DFT results

r²SCAN+rVV10 run on Ba₈BiSb₃I₄ in #166 finished: unit cell volume (hexagonal axes) = 2180 Å³, number of atoms in the cell = 48
r²SCAN run on La₂WO₆ in #19 finished: conventional cell volume (36 atoms) = 535.0 Å³, volume per atom = 14.86 Å³
vdW-DF3-opt1 run on N in P42/mnm finished: cell volume (4 atoms) = 76.34 Å³, volume per atom = 19.08 Å³
PET-OMat-S (machine-learned potential) run on VNiSi in #216 finished: unit cell volume (Z = 4) = 163.6 Å³
r²SCAN+D4 run on CdW₂O₂S₅ in #5 finished: unit cell volume = 509.4 Å³, number of atoms in the cell = 20
rVV10 run on PdTiNi2Ge2 in P-6m2 finished: unit-cell volume (Z = 1) = 86.69 Å³
HSE06 run on CaSn(CO₃)₂ in #1 finished: unit-cell volume = 129.8 Å³, number of atoms in the cell = 10
PBEsol run on VMoP2 in Imm2 finished: unit cell volume (8 atoms) = 108.1 Å³, volume per atom = 13.51 Å³
r²SCAN run on RuNi in R-3m finished: cell volume (hexagonal axes, 6 atoms) = 73.22 Å³
r²SCAN+rVV10 run on C₁₀H₁₈O₆Zn in #14 finished: unit-cell volume (Z = 2) = 592.9 Å³
GFN1-xTB (tight binding) run on GeSi₅ in #38 finished: cell volume = 536.6 Å³, number of atoms in the cell = 24
PBE run on In₃GaO₆ in #146 finished: unit cell volume (hexagonal axes) = 369.4 Å³, number of formula units Z = 3
HSEsol run on alpha-TiCr₂ finished: cell volume (Z = 8) = 304.1 Å³
PBEsol run on ordered Sn₀.₂₅Si₀.₇₅ in #156 finished: cell volume V (4 atoms) = 92.85 Å³
HSE06 run on KAgCdS₂ in #13 finished: unit cell volume = 275.2 Å³, number of formula units Z = 2, volume per atom = 27.52 Å³
PBEsol run on Ni₅Sn in #155 finished: cell volume V (hexagonal axes) = 211.6 Å³, number of formula units Z = 3